DFT results

Rb2MnP4O12 in P21/c by r2SCAN+U → E_f -2.50 eV per atom
Sc3Zr2N4 in R-3m by DFT-r2SCAN → E_f -1.87 eV per atom
BaRhGa4 in Pmma by DFT-r2SCAN → E_f -0.55 eV per atom
CaCuTeF in P4/nmm by DFT (LDA) → E_f -2.06 eV per atom